{"formula": "orthorhombic titanium tantalum boride Ti2TaB4", "sg": "Immm, #71", "xc": "r²SCAN", "EFG Vzz (Ti) [×10²¹ V/m²]": -1.25, "Ti quadrupolar asymmetry parameter ηQ": 0.99, "Ti quadrupolar coupling constant CQ (absolute value) [MHz]": 7.48, "Ti NQR frequency ν_NQR (highest line) [MHz]": 1.43, "EFG Vzz (Ta) [×10²¹ V/m²]": 12.1, "Ta quadrupolar asymmetry parameter ηQ": 0.31}
{"formula": "orthorhombic Hf3Zr2In intermetallic", "sg": "Cmmm, #65", "xc": "r²SCAN", "(ρλ)_max (worst transport axis) [×10⁻¹⁶ Ω m²]": 18.7}